| Crystal | Symmetry | Method | Electronic heat capacity coefficient γ [mJ/(mol K²)] | expt. |
|---|---|---|---|---|
| NbS$_2$ | P4$_2$/mnm, #136 | PBEsol+DMFT | 4.677 | NbS2 (phase not stated): Sommerfeld coefficient = 10.71 mJ/(mol K²) |
| AlPtCoTi | I$\bar{4}$m2, #119 | PBEsol+DMFT | 5.236 | - |